Calculated properties

- cubic Nd3Ru4Ge13 [#223]: r²SCAN (remark: metallic, and in good metals electrons carry most of the heat) bulk over shear modulus 1.98, longitudinal sound speed 4.98 km/s, transverse sound speed 2.74 km/s, mean sound speed 3.05 km/s, Debye temperature 341 K, minimum lattice thermal conductivity 0.82 W/(m K)
- Ba2Nb2O7 [C2/m], at 300 K: r²SCAN frequency below which heat is carried (50%) 38 cm-1, frequency below which heat is carried (90%) 183 cm-1
- tetragonal copper indium telluride [#122]: r2SCAN+rVV10 mean linear thermal expansion (1000 K) 9.2 ppm/K, mean linear thermal expansion (1300 K) 9.2 ppm/K
- tetragonal Ti2Ni2Ga [#136]: r²SCAN quadrupole coupling size (Ga) 29.6 MHz, highest NQR line (Ga) 14.8 MHz
- SiSF2 [Pnna]: r2SCAN+rVV10 electron mass (along b) 1.1 m_e, electron mass (along a) 1.2 m_e
- orthorhombic BaIrAs2 [#63]: r²SCAN mean Bader charge (Ba) 1.30 e, mean Bader charge (Ir) -0.58 e, mean Bader charge (As) -0.36 e
- Y6RuCu5 [Cmmm]: r²SCAN mean Bader basin volume (Y) 16.3 Å³, mean Bader basin volume (Ru) 29.0 Å³, mean Bader basin volume (Cu) 24.0 Å³
- rhombohedral HgZnSeS [#160], 300 K: r2SCAN+rVV10 median speed (heat carriers along the best direction) 1.4 km/s, median lifetime (heat carriers along the best direction) 5.0 ps
- orthorhombic SnHfSi2O8 [#65]: sX-LDA calculated smallest direct gap 4.550 eV
- monoclinic NiPt5Te12 [#12]: r2SCAN+rVV10 sizes of spin moments (with spin-orbit coupling, Ni) 0.41 μB
- monoclinic Y8Se3S4 [#12]: r²SCAN bulk modulus 83 GPa
- monoclinic RbTlInCl3 [#12]: r2SCAN+rVV10 volume 31.7 Å³ per atom